DFT results

1. 2H-TaTe2 in P6_3/mmc: rev-vdW-DF2 energy of formation -0.31 eV/atom
2. Ni2RuInB in P4/mmm: DFT (r2SCAN) energy of formation -0.20 eV/atom
3. CSi5 in I-4m2: DFT (PBEsol) energy of formation 0.23 eV/atom
4. NbFeB in P-62m: r2SCAN+rVV10 energy of formation -0.53 eV/atom
5. C18H15Cl3N2Zn in P-1: r2SCAN+rVV10 energy of formation -0.18 eV/atom
6. Pt3Ni2Al in Cmmm: DFT (r2SCAN) (remark: doubtful) energy of formation -0.49 eV/atom
7. Ba2GeSb2 in C2/m: r2SCAN+rVV10 energy of formation -0.93 eV/atom
8. CeCl6F2 in P-1: r2SCAN+rVV10 energy of formation -1.78 eV/atom
9. MgHf2In in P4/mmm: DFT (r2SCAN) energy of formation -0.10 eV/atom
10. PbCd2Se2S in Cm: DFT (r2SCAN) energy of formation -0.65 eV/atom
11. La2AgSi3 in P-6m2: DFT (PBEsol) energy of formation -0.66 eV/atom
12. CaLaZn2 in Fm-3m: DFT (r2SCAN) energy of formation -0.32 eV/atom